DFT results

Compound & Symmetry & Functional & Remark & Result \\
\hline
rhombohedral InNi4Mn2Sb & R-3m, rhombohedral & PBE & - & unit cell volume (hexagonal axes, Z = 3) 334.5 Å³; volume per atom 13.94 Å³ \\
rhombohedral Al8Fe9Y2 & R-3m, rhombohedral & r2SCAN & - & unit cell volume (hexagonal axes, 57 atoms) 831.6 Å³; volume per atom 14.59 Å³ \\
cubic Sn2LaKO6 & Fm-3m, cubic & PBE & doubtful & unit cell volume 551.1 Å³; number of formula units Z 4 \\
Ca2Zn3SSe4 & R3m & LDA & - & unit cell volume (hexagonal axes, 30 atoms) 740.4 Å³ \\
rhombohedral BeHg3Se2Te2 & R3m, rhombohedral & optPBE-vdW & - & unit cell volume (hexagonal axes) 737.6 Å³; number of atoms in the cell 24 \\
tetragonal Al4Mo3 & I4/mmm, tetragonal & PET-MAD-S 1.6 (machine-learned potential) & - & unit cell volume (Z = 2) 212.7 Å³ \\
orthorhombic Cu2CoPt6W3 & Cmmm, orthorhombic & SevenNet-l3i5 (machine-learned potential) & - & unit cell volume (Z = 2) 350.7 Å³ \\
orthorhombic BiVLuO & Pmma, orthorhombic & r²SCAN+D3(BJ) & - & unit cell volume 165.2 Å³; number of atoms in the cell 8 \\